Calculated properties

| Formula | Space group | Theory | Real permittivity ε′ at 633 nm | Absorptive part ε2 of the complex permittivity for 633 nm light |
|---|---|---|---|---|
| orthorhombic Al₅Au₂Y | Immm, orthorhombic | r²SCAN | 1.1 | 34 |
| monoclinic BiLa₅S₄ | C2/m, monoclinic | r2SCAN+rVV10 | 1.5 | 3.1 |
| tetragonal Ga₂Nb | I4₁/amd, tetragonal | r²SCAN | -0.48 | 22 |
| La2Y | P-3m1 | r²SCAN | -9.6 | 24 |
| rhombohedral Au₁₅Ag₂Ca₂ | R-3m, rhombohedral | r²SCAN | -13 | 7.3 |
| monoclinic AuSb₃S | P2₁/m, monoclinic | r2SCAN+rVV10 | -11 | 37 |
| cubic Mg₄LaSr | F-43m, cubic | r²SCAN | -13 | 9.4 |
| Ba3Ni4Ga2 | C2/m | r²SCAN | -1.7 | 14 |
| tetragonal InZn₄Au₃Sr₂ | P-4m2, tetragonal | r²SCAN | -15 | 15 |
| hexagonal SnHgCa | P6₃/mmc, hexagonal | r²SCAN | -2.1 | 34 |
| tetragonal Ir₃RhZr₂Si₄ | P-4m2, tetragonal | r²SCAN | 5.8 | 17 |
| B2 AlPd | - | r²SCAN | -7.5 | 1.2 |